Simulation summary

Fe2 Mg2 Se5 in P2/c by r²SCAN+rVV10 → total magnetic moment per atom 0.00 μ_B/atom
Ni9 O10 in P-1 by r²SCAN+U → energy separation to the next valence band of the same spin 0.12 eV
Ni5 Si2 in Cccm by r2SCAN → real dielectric function ε1(633 nm) -3.8, imaginary part of the dielectric function at 633 nm 21
C₁₂H₁₁NO₄ in P-1 by HSE06 → calculated direct band gap 4.00 eV, calculated band gap with SOC 3.92 eV
In4GaB2P7 in Imm2 by r2SCAN → electron effective mass 0.30 m₀
F12 Mn3 Rb4 Sr1 in Im-3m by r²SCAN+U → average volume per atom 16.6 Å³ per atom
CaAg3Cl6 in P-1 by HSE06 → calculated VBM–CBM gap 0.71 eV
In2 Sc3 Zn4 in C2/m by r2SCAN → ⟨V_Bader⟩(Sc) 12.5 Å³, ⟨V_Bader⟩(Zn) 20.2 Å³, ⟨V_Bader⟩(In) 27.1 Å³
ZrSiO4 in I41/amd, vacancy of Si next to interstitial H by r2SCAN (remark: the host may rearrange around v_Si–H_i(0)) → metastable (0/−1) charge transition level above the VBM 2.08 eV
In1 Nd2 O6 Sc1 in P31m by r²SCAN+rVV10 → shear modulus of elasticity 63 GPa, elastic modulus (E) 167 GPa
Au1 Ca2 N1 in Cmcm by r²SCAN with spin–orbit coupling (remark: The undoped crystal's own electrons and holes change the coefficient by 10 μV/K or more up to 10²⁰ per cm³ at 300 K, up to 10²⁰ at 600 K and up to 10²¹ at 900 K, and the second set's often at heavier doping and lower temperature too. Those values, of which some even have their sign reversed, hang on the overlap, and on giving electrons and holes the same relaxation time. r2SCAN can close a real gap. HSE06 gives these bands no gap) → S (undoped, 300 K) 23 μV/K, S (undoped, 600 K) 2 μV/K, S (undoped, 900 K) -16 μV/K
η-Ta₂N₃, isolated Te solute atom by r2SCAN (remark: it replaces Ta; Another defect let the crystal relax to a form that is 3 meV per atom lower, so the crystal may be unstable, though in a metal so small a gain may come from the sampling of k-points) → dissolution enthalpy under solute-saturated conditions 5.84 eV, ΔV on adding the solute 7.5 Å³ per solute atom